Computed values

When CaMnP₂O₇ in No. 2 is calculated with r²SCAN + spin-orbit coupling, the magnetic anisotropy constant is 0.055 MJ/m³ and the magnetic anisotropy energy is 0.045 meV per magnetic atom.
When hexagonal MgMn<sub>3</sub>Ru<sub>3</sub>As<sub>4</sub> in P-6m2, No. 187 is calculated with r²SCAN + spin-orbit coupling, the magnetic anisotropy constant is 0.75 MJ/m³, the magnetic anisotropy energy is 0.26 meV per magnetic atom, the magnetic anisotropy field is 2.9 T, the magnetic hardness parameter is 1.47, the bound on the energy product is 87 kJ/m³ and the spin magnetisation is 0.66 T.
When orthorhombic CoNi<sub>4</sub>Pt in Imma, No. 74 is calculated with r²SCAN + spin-orbit coupling, the magnetic anisotropy constant is 2.14 MJ/m³, the magnetic anisotropy field is 6.1 T, the magnetic hardness parameter is 1.86, the bound on the energy product is 155 kJ/m³ and the spin magnetisation is 0.88 T.
When CrSn2F6 in P-1 is calculated with r²SCAN + spin-orbit coupling, the magnetic anisotropy constant is 0.42 MJ/m³ and the magnetic anisotropy energy is 0.36 meV per magnetic atom.
When tetragonal Mn<sub>2</sub>Au in I4/mmm, No. 139 is calculated with r²SCAN + spin-orbit coupling, the magnetic anisotropy constant is -9.71 MJ/m³ and the magnetic anisotropy energy is -1.4 meV per magnetic atom.
We ran r²SCAN + spin-orbit coupling on hexagonal La<sub>6</sub>MnBi<sub>2</sub> in P-62m, No. 189 and found that its magnetic anisotropy constant is 0.13 MJ/m³, its magnetic anisotropy energy is 0.24 meV per magnetic atom and its spin magnetisation is 0.05 T.
We ran r²SCAN + spin-orbit coupling on tetragonal Y<sub>2</sub>CoIr<sub>4</sub>Si<sub>3</sub> in P-4m2, No. 115 and found that its magnetic anisotropy constant is -1.18 MJ/m³, its magnetic anisotropy energy is -1.2 meV per magnetic atom and its spin magnetisation is 0.14 T.
When trigonal V<sub>3</sub>Fe<sub>8</sub>Al in P3m1, No. 156 is calculated with r²SCAN + spin-orbit coupling, the magnetic anisotropy constant is -0.33 MJ/m³ and the spin magnetisation is 0.89 T.